DFT results

compound & space group & functional & remark & result & experiment \\
\hline
Gd2CoPo2O6(SO4)2 & P-1 & r2SCAN+U & - & energy above the hull (EAH) 0.0 meV atom⁻¹; crystallographic density Dx 6.20 g/cm3; E_form (SOC) -2.030 eV/atom & - \\
Sr6Bi3P & P21/c & r2SCAN+rVV10 & - & energy above the hull (EAH) 54 meV atom⁻¹; cohesive energy per atom 3.40 eV/atom; crystallographic density Dx 4.93 g/cm3; E_form (SOC) -1.103 eV/atom & - \\
C13H17BrN2O & P21 & r2SCAN+rVV10 & - & energy above the hull (EAH) 158 meV atom⁻¹; cohesive energy per atom 4.69 eV/atom; crystallographic density Dx 1.55 g/cm3 & - \\
Ca4ZnFe3Si8O24 & P2 & r2SCAN+U & - & energy above the hull (EAH) 3 meV atom⁻¹; crystallographic density Dx 3.69 g/cm3 & - \\
CeFeCl6 & C2/m & r2SCAN+U+rVV10 & - & energy above the hull (EAH) 75 meV atom⁻¹; crystallographic density Dx 3.28 g/cm3 & - \\
C2H6NiO6 & P21/c & r2SCAN+U+rVV10 & - & energy above the hull (EAH) 80 meV atom⁻¹; crystallographic density Dx 2.29 g/cm3 & - \\
YHO & R-3m & r²SCAN & - & energy above the hull (EAH) 16 meV atom⁻¹; cohesive energy per atom 5.58 eV/atom; crystallographic density Dx 4.64 g/cm3 & - \\
Pu(SO4)2 & R3 & r2SCAN+U & - & energy above the hull (EAH) 0.0 meV atom⁻¹; crystallographic density Dx 4.01 g/cm3 & - \\
NOF & P212121 & r2SCAN+rVV10 & - & energy above the hull (EAH) 0.0 meV atom⁻¹; cohesive energy per atom 3.35 eV/atom; crystallographic density Dx 2.03 g/cm3 & NOF (solid): density 1.719 g/cm³ \\
SrCuInSe3 & P21/m & r2SCAN+rVV10 & - & energy above the hull (EAH) 44 meV atom⁻¹; cohesive energy per atom 3.91 eV/atom; crystallographic density Dx 5.75 g/cm3 & - \\
Ag2CdGeTe2Se2 & C2 & r2SCAN+rVV10 & - & energy above the hull (EAH) 34 meV atom⁻¹; cohesive energy per atom 3.01 eV/atom; crystallographic density Dx 5.92 g/cm3; E_form (SOC) -0.243 eV/atom & - \\
Rb2TlGaF6 & Fm-3m & r²SCAN & - & energy above the hull (EAH) 17 meV atom⁻¹; cohesive energy per atom 3.97 eV/atom; crystallographic density Dx 5.07 g/cm3; E_form (SOC) -2.785 eV/atom & - \\
Hg3PuO2F6 & Cmmm & r2SCAN+rVV10 & - & energy above the hull (EAH) 0.0 meV atom⁻¹; cohesive energy per atom 3.62 eV/atom; crystallographic density Dx 9.04 g/cm3; E_form (SOC) -2.217 eV/atom & - \\
BaCa2F6 & C2/m & r²SCAN & - & energy above the hull (EAH) 98 meV atom⁻¹; cohesive energy per atom 5.40 eV/atom; crystallographic density Dx 3.18 g/cm3 & - \\
Ba3P3O10Cl & Pca21 & r²SCAN & - & energy above the hull (EAH) 0.0 meV atom⁻¹; cohesive energy per atom 5.65 eV/atom; crystallographic density Dx 4.10 g/cm3 & - \\
SrLuCuS3 & Cmcm & r²SCAN & - & energy above the hull (EAH) 0.0 meV atom⁻¹; cohesive energy per atom 5.07 eV/atom; crystallographic density Dx 5.55 g/cm3 & - \\
Ca5Sn2Bi2 & Cmce & r2SCAN+rVV10 & - & energy above the hull (EAH) 47 meV atom⁻¹; cohesive energy per atom 3.45 eV/atom; crystallographic density Dx 5.02 g/cm3; E_form (SOC) -0.890 eV/atom & - \\
Na2(HPO3F)2·5H2O & C2/c & r2SCAN+rVV10 & - & energy above the hull (EAH) 8 meV atom⁻¹; cohesive energy per atom 4.08 eV/atom; crystallographic density Dx 1.94 g/cm3 & - \\
C18H16 & P21/c & r2SCAN+rVV10 & - & energy above the hull (EAH) 165 meV atom⁻¹; cohesive energy per atom 5.17 eV/atom; crystallographic density Dx 1.25 g/cm3 & - \\
Nd3Ga5O12 & Ia-3d & r²SCAN & 4f levels left out & energy above the hull (EAH) 0.0 meV atom⁻¹; crystallographic density Dx 6.57 g/cm3 & density 6.614 g/cm³ (garnet, cubic, 293 K, X-ray) \\
CaCePa2O8 & I-4m2 & r²SCAN & - & energy above the hull (EAH) 0.0 meV atom⁻¹; cohesive energy per atom 7.30 eV/atom; crystallographic density Dx 8.16 g/cm3; E_form (SOC) -3.860 eV/atom & - \\
CsMgAuS2 & Cmme & r2SCAN+rVV10 & - & energy above the hull (EAH) 0.0 meV atom⁻¹; cohesive energy per atom 3.73 eV/atom; crystallographic density Dx 5.24 g/cm3; E_form (SOC) -1.212 eV/atom & - \\
Ba2NdNbO6 & C2/m & r²SCAN & 4f levels left out & energy above the hull (EAH) 0.0 meV atom⁻¹; crystallographic density Dx 6.36 g/cm3 & Ba2NdNbO6 (Fm-3m): density 6.534 g/cm³ \\
C9H10N4S2 & P-1 & r2SCAN+rVV10 & - & energy above the hull (EAH) 216 meV atom⁻¹; cohesive energy per atom 4.72 eV/atom; crystallographic density Dx 1.54 g/cm3 & - \\
Ba3GdLuS6 & R-3c & r2SCAN+rVV10 & - & energy above the hull (EAH) 0.0 meV atom⁻¹; cohesive energy per atom 5.57 eV/atom; crystallographic density Dx 5.21 g/cm3 & - \\
anatase-type ZrO2 & I41/amd & r²SCAN & - & energy above the hull (EAH) 48 meV atom⁻¹; cohesive energy per atom 7.48 eV/atom; crystallographic density Dx 4.75 g/cm3 & ZrO2 (monoclinic, P21/c): cohesive energy 7.562 eV per atom (0 K); ZrO2 (phase not stated): density 6.1 g/cm³ (ceramic, approximate value) \\
RaSrCuO3 & C2/m & r2SCAN+U & - & energy above the hull (EAH) 15 meV atom⁻¹; crystallographic density Dx 7.18 g/cm3; E_form (SOC) -2.214 eV/atom & - \\
Cs2LiZrBr6 & R-3m & r2SCAN+rVV10 & - & energy above the hull (EAH) 22 meV atom⁻¹; cohesive energy per atom 3.64 eV/atom; crystallographic density Dx 4.38 g/cm3 & - \\
Ho2ZnS4 & Pnma & r²SCAN & 4f levels left out & energy above the hull (EAH) 16 meV atom⁻¹; crystallographic density Dx 5.26 g/cm3 & - \\
hexagonal antiperovskite LiBa3N & - & r2SCAN+rVV10 & - & energy above the hull (EAH) 0.0 meV atom⁻¹; cohesive energy per atom 3.02 eV/atom; crystallographic density Dx 3.59 g/cm3 & - \\
BaAg2PuCl8 & P-1 & r2SCAN+rVV10 & - & energy above the hull (EAH) 65 meV atom⁻¹; cohesive energy per atom 3.71 eV/atom; crystallographic density Dx 4.42 g/cm3; E_form (SOC) -1.822 eV/atom & - \\
NaClF6 & C2/m & r2SCAN+rVV10 & - & energy above the hull (EAH) 52 meV atom⁻¹; cohesive energy per atom 2.21 eV/atom; crystallographic density Dx 2.84 g/cm3 & - \\